Simulation summary

- trigonal potassium niobium sulfide (KNb6S8) [P-3]: r2SCAN+rVV10 current spin polarization (I_maj − I_min)/(I_maj + I_min) 0.0 %, rms group velocity of electrons at the Fermi energy 4.96 10⁵ m/s, smallest unscreened plasma frequency for any polarisation direction 0.58 eV, resistivity scaling figure of merit ρ0 × λ 50.7 10⁻¹⁶ Ω m², product of bulk resistivity and mean free path along the most favourable axis 17.7 10⁻¹⁶ Ω m², ρ0λ along the worst transport axis 722.9 10⁻¹⁶ Ω m²
- hexagonal Os-Zn compound OsZn5 [P6_3/mmc]: r2SCAN B0 130 GPa
- tetragonal CaRb2SiO4 [I-4]: r2SCAN calculated Eg 4.18 eV
- Y3Au2 [P4/mbm]: r2SCAN, from the optical spectrum free-carrier plasma frequency ωp 2.17 eV
- iron metagermanate clinopyroxene [C2/c]: r2SCAN+U net spin moment 0.00 Bohr magnetons per atom
- Li2LaAg2 [I4/mmm]: r2SCAN formation energy per atom -0.13 eV per atom
- orthorhombic magnesium manganese hydride (Mg2MnH7) [Fmm2]: PBE density 2.49 g/cm^3, energy above the convex hull of competing phases 7 meV atom⁻¹, cohesive energy Ec 2.46 eV per atom
- beta-lithium nitride [P6_3/mmc]: PBEsol formation energy per atom -0.41 eV per atom; vs observed: Li3N (P6/mmm): formation enthalpy -164.56 kJ/mol (298 K)
- Li3AlMo2O6 [C2/m]: r2SCAN+U magnetisation μ0M 0.00 T
- orthorhombic Al2Ba2GeSi [Pmm2]: linear response in PBEsol EPC constant λ 1.09
- ZnScGaO4 [R3m]: HSE06 net spin moment 0.00 Bohr magnetons per atom
- cubic barium magnesium molybdenum oxide (Ba2MgMoO6) [Fm-3m]: an optimally tuned hybrid (PBE-based) optimally tuned short-range exact-exchange fraction 19.5 %, quadratic spread of the Wannier function used to tune the functional 1.55 Å²
- orthorhombic lithium manganese antimonide (Li3MnSb2) [Ibam]: r2SCAN formation energy per atom -0.53 eV per atom
- orthorhombic yttrium silver sulfide (YAgS2) [Pnma]: HSE06 calculated minimum direct band gap 3.18 eV
- monoclinic cobalt niobium oxide (Co2Nb4O13) [C2/m]: PET-OMAD, quasi-harmonic to first order (on a structure that the potential relaxed and DFT didn't) αL (directional avg., 300 K, ML potential) 1.2 ppm/°C, mean αL (ML potential, 300–1000 K) 2.5 ppm/°C, MLIP-predicted mode-averaged Gruneisen parameter at T = 300 K 0.25
- hexagonal cesium yttrium oxide (CsYO2) [P6_3/mmc]: r2SCANh net spin moment 0.00 Bohr magnetons per atom
- YC6 [Pm-3m]: PBEsol lowest optical-branch frequency at the BZ center (negative for an imaginary mode) -751.5 cm-1
- monoclinic silica [Cc], under 6 GPa: PBEsol lowest optical-branch frequency at the BZ center (negative for an imaginary mode) 51.32 cm-1
- orthorhombic Al2GaBN4 [Pmm2], under 8 GPa: rev-vdW-DF2 electron effective mass 0.31 m_0
- monoclinic BPN2F2 [P2_1]: optB86b-vdW exfoliation energy per unit area 15.7 meV/Å²
- rhombohedral hafnium tantalum nitride (Hf4Ta3N8) [R-3m]: r2SCAN density 13.10 g/cm^3, energy above the convex hull of competing phases 135 meV atom⁻¹, cohesive energy Ec 7.38 eV per atom, density of states at the Fermi level 0.33 per eV per atom
- trigonal GaSrGeH [P3m1], +2% (0001) biaxial strain: PBE (remark: doubtful: the gap is so narrow that the bands may be crossed or inverted) calculated Eg 0.08 eV
- rhombohedral lithium nickel fluoride (Li4Ni3F12) [R-3]: r2SCAN+U density 3.82 g/cm^3, energy above the convex hull of competing phases 38 meV atom⁻¹
- orthorhombic titanium vanadium nitride (Ti4VN5) [Immm]: r2SCAN a-axis lattice constant 2.980 Å, cell length b 4.216 Å, unit cell dimension c 14.89 Å, density 5.548 g/cm^3, mean distance to the closest neighbouring atom 2.097 Å, closest atom–atom distance 2.082 Å